First-principles data

LuNbO4 (space group P2/c) by PBEsol => conventional cell volume 140.0 Å³, number of atoms in the cell 12
trigonal Cl<sub>14</sub>CsNi<sub>14</sub>Si<sub>14</sub>Y<sub>14</sub>Zr<sub>7</sub> (space group #147) by r²SCAN+rVV10 => unit cell volume 1489 Å³, number of atoms in the cell 64
monoclinic HfO<sub>8</sub>Ti<sub>2</sub>V (space group #3) by PBEsol => unit cell volume (Z = 1) 125.9 Å³
rhombohedral ordered Hg<sub>0.2</sub>Cd<sub>0.8</sub>S<sub>0.2</sub>Se<sub>0.8</sub> (space group #160) by SOGGA => cell volume V (hexagonal axes, 30 atoms) 821.2 Å³, volume per atom 27.37 Å³
hexagonal CNbTiTl (space group #187) by PBEsol => conventional cell volume (8 atoms) 121.8 Å³
monoclinic B<sub>2</sub>BeS<sub>4</sub> (space group #7) by HSEsol => cell volume V (Z = 2) 193.9 Å³
hexagonal BrMg<sub>2</sub>P (space group #187) by MACE-MPA-0+D3(BJ) (machine-learned potential) => volume of the unit cell (Z = 1) 94.82 Å³, volume per atom 23.71 Å³
delafossite LaCuO2 (space group R-3m) by r2SCAN => unit cell volume (hexagonal axes) 217.1 Å³, number of atoms in the cell 12
orthorhombic ordered Cd<sub>0.5</sub>Zn<sub>0.5</sub>O (space group #33) by r²SCAN+D3(BJ)-ATM => volume of the unit cell 219.9 Å³, number of atoms in the cell 16, volume per atom 13.74 Å³
monoclinic lanthanum nickel manganite by r²SCAN+U => conventional cell volume 233.6 Å³, number of formula units Z 2
trigonal GaIn<sub>4</sub>N<sub>8</sub>Sc<sub>3</sub> (space group #156) by PBEsol => unit cell volume 231.6 Å³, number of formula units Z 1, volume per atom 14.47 Å³
tetragonal InRbTe<sub>2</sub> (space group #140) by PET-OMat-S (machine-learned potential) => unit-cell volume 623.1 Å³, number of formula units Z 4